Simulation summary

Within r2SCAN+rVV10, Cs2LaCuBr6 (space group P-3m1) is found to have a ΔH_f of -1.79 eV/atom.